First-principles data

## stannite Cu2HgSiTe4 (I-42m), Hg vacancy, in the growth that favours it most
r2SCAN+rVV10 with HSE06 band edges results
midgap formation energy: 0.63 eV

## FrSnAs (No. 186)
r2SCAN+rVV10 results
energy above hull (E_hull): 12 meV/atom
D_calc: 6.35 g/cm3
DFT+SOC formation energy: -0.458 eV/atom